Calculations on C7H10N6O8S (P-1) with r2SCAN+rVV10 shifted to the HSE06 gap yield a refractive index at 589 nm (at 23° from a) of 1.58, a refractive index at 589 nm (at 8° from b) of 2.16 and a refractive index at 589 nm (at 37° from c) of 2.33. Calculations on the zirconium aluminum boride Zr₅Al₂B₈ (P3̄m1, No. 164) with r2SCAN meta-GGA yield a volume of 12 Å³ per atom. With HSE06 hybrid DFT, we obtain for mazorite (barium orthophosphate) a calculated least direct gap of 7.03 eV. With r2SCAN+U, we obtain for GeMn₂O₆Zn (R3, No. 146) (T/K = 300) a lattice thermal conductivity within one 100 nm grain (a) of 4.8 W/(m K), a lattice thermal conductivity within one 100 nm grain (b) of 4.8 W/(m K) and a lattice thermal conductivity within one 100 nm grain (c) of 3.1 W/(m K). Calculations on PtSnSe (P213) (at 300 K) with r2SCAN meta-GGA yield a median free path (heat carriers) of 130 nm, a median speed (heat carriers) of 2.2 km/s and a median lifetime (heat carriers) of 55 ps. Calculations on amorphous Ti₀.₆P₀.₄O₂.₂ on top of 4H-SiC with r2SCAN with hybrid band edges (remark: a learned potential made the glass) yield a hole barrier of 1.979 eV. With r2SCAN meta-GGA, we obtain for ordered Rb₀.₅K₀.₅GaH₄ (R3̄, No. 148) a field gradient Vzz (Rb) of -1.07 ×10²¹ V/m², a field gradient's asymmetry (Rb) of 0.00, a quadrupole coupling size (Rb) of 3.44 MHz, a highest NQR line (Rb) of 1.72 MHz, a field gradient Vzz (K) of 0.50 ×10²¹ V/m² and a field gradient's asymmetry (K) of 0.00. Calculations on Ti₄RhPt₃ intermetallic (Pm, No. 6) with r2SCAN meta-GGA yield a states at Fermi level with spin-orbit coupling of 0.56 per eV per atom and a cohesive energy with spin-orbit coupling of 5.86 eV/atom.